DFT results

Compound  Space group  System  Functional  Remark  Theoretical band gap [eV]
C1 Co3  No. 62  -  r²SCAN  -  0.00
Co2 Ni2 Pt1  No. 12  (001) slab, d_slab = 12.1 Å  HSEsol  -  0.00
CmP5  No. 11  -  HSE  -  0.60
Cs1 Ga1 H1  No. 12  -  r2SCAN+rVV10  -  0.00
Al1 Ga6 P1 Sb6  No. 44  -2% equibiaxial strain in (001)  DFT-LDA  doubtful: the gap is so narrow that the bands may be crossed or inverted  0.10
As1 Zr2  No. 139  at p = 4 GPa  HSE  -  0.00
Ce2 Rb1 S6 Tl3  No. 12  -  HSE  -  1.25
SrMn4O8  R-3m  -  HSE  -  0.65